Computed values

Task: estimate the optB86b-vdW result for wurtzite aluminium arsenide (No. 186).
Answer: unit cell volume 93.04 Å³, number of formula units Z 2 and volume per atom 23.26 Å³